Simulation summary

HfZn7 [#225] by OFR2 => DOS within ~0.2 eV of EF 0.576 states/eV per atom
Fe3Co3Pt2Ni2 [#99] by PBEsol => DOS within ~0.2 eV of EF 0.944 states/eV per atom, spin polarization near EF -54.12 %, maximum atom-resolved spin moment 2.747 μB
ordered TaGe0.75Sn0.25 [#6] by r2SCAN+SOC => DOS within ~0.2 eV of EF 0.513 states/eV per atom
SrCuPtGe2 [#119] by mTASK => DOS within ~0.2 eV of EF 0.412 states/eV per atom
CrRuFe2 [#123] by AM05+SOC (remark: doubtful) => DOS within ~0.2 eV of EF 1.175 states/eV per atom, maximum atom-resolved spin moment 1.259 μB, largest single-atom μ_orb (magnitude) 0.038 μB
TaW5Nb2 [I4/mmm] by HSE06 => DOS within ~0.2 eV of EF 0.445 states/eV per atom
ZrSnSe2Te2 [#164] by v2-sregTM => DOS within ~0.2 eV of EF 0.173 states/eV per atom
ordered Sr0.25Ca0.75Mg [#123] by HSE06 => DOS within ~0.2 eV of EF 0.787 states/eV per atom, VRH Poisson's ratio 0.269, longitudinal wave speed cL in a polycrystal 4.606 km/s, polycrystalline transverse sound velocity 2.588 km/s, θD from elastic constants 266.9 K